{"formula": "Fe7Co", "sg": "Im-3m", "case": "(211) surface, ending in Fe3Co over 4 Fe", "xc": "r2SCAN", "WF [eV]": 4.14}
{"formula": "CaV4O10", "sg": "Aem2", "case": "(100) facet, terminated by half a plane of O, with VO beneath", "xc": "r2SCAN", "WF [eV]": 6.83}
{"formula": "Ca2YAu3", "sg": "Cmmm", "case": "(110) facet, Ca-terminated, with Au and Y beneath", "xc": "r2SCAN", "WF [eV]": 2.95}
{"formula": "PtZnIn", "case": "(110) film, approx. thickness 11 Å, Sn instead of the outermost In", "xc": "HISS", "WF [eV]": 4.51}
{"formula": "Tb4Fe3B6", "sg": "C2/m", "case": "(100) facet, Fe-terminated, with 2 B beneath", "xc": "r2SCAN", "WF [eV]": 3.61}
{"formula": "Eu2Co12P7", "sg": "P-6", "case": "(11-20) surface, ending in Co over Eu2P", "xc": "r2SCAN", "WF [eV]": 2.85}
{"formula": "SrNiGe2", "sg": "Cmcm", "case": "(001) facet, thickness t = 4.2 Å", "xc": "r2SCAN", "WF [eV]": 3.32}
{"formula": "Hf2N", "sg": "P-3m1", "case": "(10-10) facet, thickness t = 16.7 Å", "xc": "HSE06", "WF [eV]": 3.54}
{"formula": "NbVAs2", "sg": "P2_1/m", "case": "(001) facet", "xc": "r2SCAN", "WF [eV]": 4.95}
{"formula": "LaAgIn5", "sg": "P4/mmm", "case": "(111) facet", "xc": "PBEsol", "WF [eV]": 3.85}
{"formula": "NbRu", "sg": "P4/mmm", "case": "(100) surface, ending in half a plane of Ru over Nb", "xc": "r2SCAN", "WF [eV]": 3.97}
{"formula": "YSiH", "sg": "Cmcm", "case": "(021) surface", "xc": "r2SCAN", "WF [eV]": 4.33}
{"formula": "Nb3CuB3", "sg": "Cmcm", "case": "(010) facet", "xc": "r2SCAN", "WF [eV]": 3.82}
{"formula": "PtAlSi", "sg": "F-43m", "case": "(110) facet", "xc": "r2SCAN", "WF [eV]": 4.78}
{"formula": "ZrS", "sg": "I4_1md", "case": "(101) facet, terminated by half a plane of S, with S and Zr beneath", "xc": "r2SCAN", "WF [eV]": 4.87}
{"formula": "La4IrPtAu2", "sg": "P2/m", "case": "(001) facet, terminated by 2 Au, with 2 La beneath", "xc": "r2SCAN", "WF [eV]": 4.15}